* MgWO4 [Pbcn]: HSE06 calculated bandgap 4.44 eV; vs lab value: MgWO4 (wolframite, P2/c): band gap 4.06 eV (direct, optical absorption)